{"formula": "ZnPbS2", "sg": "Pnma, #62", "xc": "DFT-r2SCAN", "unit cell volume (Z = 4) [Å³]": 381.4}